When AlAu (space group P2_13, #198) is calculated with OFR2, the cell volume V (Z = 4) is 130.9 Å³. We ran DFT (PBE) on ordered Hf0.5Ti0.5O2 (space group I-4m2, #119) and found that its cell volume (12 atoms) is 156.7 Å³. When α-NbO2 is calculated with HISS, the volume of the unit cell (Z = 32) is 1107 Å³ and the volume per atom is 11.53 Å³. We ran r2SCAN+rVV10 on V2SnO6 (space group P4_2/mnm, #136) and found that its conventional cell volume (18 atoms) is 188.3 Å³. We ran WC on CuNaPS4 (space group I-4, #82) (remark: doubtful) and found that its cell volume V (14 atoms) is 308.2 Å³. We ran DFT-LDA on PtMn3As (space group P-4m2, #115) and found that its unit cell volume (Z = 1) is 81.03 Å³. When Zr2HfCN2 (space group Imm2, #44) is calculated with PET-OMAD-S (machine-learned potential), the unit-cell volume is 143.4 Å³ and the number of atoms in the cell is 12. When ordered ZrS0.5Se1.5 (space group Pmn2_1, #31) is calculated with r2SCAN+D3(BJ), the unit-cell volume is 302.8 Å³ and the number of atoms in the cell is 12. We ran SevenNet-l3i5+D3(BJ) (machine-learned potential) on PtSnS4 (space group P2/m, #10) and found that its unit cell volume (6 atoms) is 119.8 Å³. We ran DFT (PBEsol) on BaLa2Co (space group R-3m) and found that its unit cell volume (hexagonal axes) is 416.2 Å³ and its number of formula units Z is 3. When AuCsF4 (space group Pm-3m, #221) is calculated with r2SCAN meta-GGA, the cell volume is 565.0 Å³ and the number of atoms in the cell is 18. We ran r2SCAN+U+rVV10 on NiSeO4 (space group Cmcm, #63) and found that its unit cell volume is 275.3 Å³ and its number of atoms in the cell is 24.